Calculated properties

| Compound | Space group | Functional | Result |
|---|---|---|---|
| Hf2CoCu3Al2 | P3m1 | DFT-r2SCAN | density of states at the Fermi energy including spin-orbit interaction 0.45 per eV per atom; spin-orbit-corrected cohesive energy E_coh 4.82 eV atom⁻¹ |
| Rh2PtSn4 | R-3m | DFT-r2SCAN | density of states at the Fermi energy including spin-orbit interaction 0.36 per eV per atom |
| Na4Np3VS8 | R-3m | DFT-r2SCAN | density of states at the Fermi energy including spin-orbit interaction 0.17 per eV per atom |
| Y2Au3Zn2 | Cmcm | DFT-r2SCAN | density of states at the Fermi energy including spin-orbit interaction 0.51 per eV per atom |
| HfVW | Imma | DFT-r2SCAN | density of states at the Fermi energy including spin-orbit interaction 1.26 per eV per atom; spin-orbit-corrected cohesive energy E_coh 6.19 eV atom⁻¹ |
| MgIn2Sn | P4/mmm | DFT-r2SCAN | density of states at the Fermi energy including spin-orbit interaction 0.46 per eV per atom |
| HfPt6Ag | P4/mmm | DFT-r2SCAN | density of states at the Fermi energy including spin-orbit interaction 0.88 per eV per atom |
| Mn2CuAu6 | P42/mnm | DFT-r2SCAN | density of states at the Fermi energy including spin-orbit interaction 0.31 per eV per atom |